GeSb2SeTe3 (space group R3m), neutral Te-on-Sb antisite (site 2 of 2), 28-atom cell | PBE | electronic DOS in a window of about ±0.4 eV centered on the Fermi energy: 0.383 states/eV per atom
trigonal NbSiC2 (space group P3m1, no. 156) | PBE | electronic DOS in a window of about ±0.4 eV centered on the Fermi energy: 0.360 states/eV per atom
rhombohedral Fe2Co3PtNi2 (space group R3m, no. 160) | PBE | electronic DOS in a window of about ±0.4 eV centered on the Fermi energy: 1.100 states/eV per atom | spin polarization near EF: -65.56 % | highest spin magnetic moment among all atomic sites: 2.712 μB
trigonal W2Zr2Se7Te (space group P3m1, no. 156), in the W2Mo2Se7Te lattice | vdW-DF-C09 | electronic DOS in a window of about ±0.4 eV centered on the Fermi energy: 0.417 states/eV per atom
fcc Rh | r2SCAN | electronic DOS in a window of about ±0.4 eV centered on the Fermi energy: 1.296 states/eV per atom
TaW (space group Pm-3m) | rev-vdW-DF2 | electronic DOS in a window of about ±0.4 eV centered on the Fermi energy: 0.767 states/eV per atom | mixing energy relative to W and Ta in the Im-3m structure: -102.1 meV per atom
PdAuCu6 (space group Fm-3m) | r2SCAN | electronic DOS in a window of about ±0.4 eV centered on the Fermi energy: 0.248 states/eV per atom
rock-salt ZnTe (space group Fm-3m) | LDA | electronic DOS in a window of about ±0.4 eV centered on the Fermi energy: 0.452 states/eV per atom | E − EWZ: 249.8 meV per atom
rocksalt ZrN | LAK | electronic DOS in a window of about ±0.4 eV centered on the Fermi energy: 0.317 states/eV per atom
trigonal Al6NP3Sb2 (space group P3m1, no. 156), at 6 GPa | r2SCAN | electronic DOS in a window of about ±0.4 eV centered on the Fermi energy: 0.096 states/eV per atom
Bi (space group P63/mmc) | PBE | electronic DOS in a window of about ±0.4 eV centered on the Fermi energy: 0.650 states/eV per atom | energy relative to the R-3m phase: 142.7 meV per atom
bcc Nb | LDA | electronic DOS in a window of about ±0.4 eV centered on the Fermi energy: 1.302 states/eV per atom
hexagonal Nb3CN2 (space group P-6m2, no. 187) | PBE | electronic DOS in a window of about ±0.4 eV centered on the Fermi energy: 0.380 states/eV per atom
cubic Mg4AgAu3Sb4 (space group P-43m, no. 215) | optB88-vdW | electronic DOS in a window of about ±0.4 eV centered on the Fermi energy: 0.161 states/eV per atom
AlAg (space group Pmma), 3 + 3 superlattice | PBEsol | electronic DOS in a window of about ±0.4 eV centered on the Fermi energy: 0.263 states/eV per atom
A15 V3Co, Ga dopant on a Co site (Ga_Co), with 25% gallium | r2SCAN | electronic DOS in a window of about ±0.4 eV centered on the Fermi energy: 1.027 states/eV per atom